DFT results

Cs2KBi (space group P63/mmc) (temperature: 600) was studied in self-consistent phonons (a learned potential corrected by r2SCAN+rVV10, on DFT's structure as the potential relaxed it when warm), where its lowest static frequency in the superlattice at 600 K by SCPH in a potential corrected to r2SCAN equals 14 cm⁻¹, its static frequency of the softest mode that doubles the cell at 600 K by SCPH in a potential corrected to r2SCAN equals 14 cm⁻¹, its static frequency of the lowest optical mode at Γ at 600 K by SCPH in a potential corrected to r2SCAN equals 23 cm⁻¹, its anharmonicity σ at 600 K by SCPH in a potential corrected to r2SCAN+rVV10 equals 0.85, its vibrational free energy at 600 K by SCPH in a potential corrected to r2SCAN equals -324.1 meV per atom and its vibrational entropy at 600 K by SCPH in a potential corrected to r2SCAN equals 308.4 J/(mol K).